Simulation summary

Within SOGGA11-X, Cd2SnSe3S (P1) (remark: doubtful: it includes the strain energy of another functional's geometry) is found to have a mixing enthalpy with respect to I$\bar{4}$ Cd$_{2}$SnSe$_{4}$ and I$\bar{4}$ Cd$_{2}$SnS$_{4}$ of 2.206 meV atom⁻¹.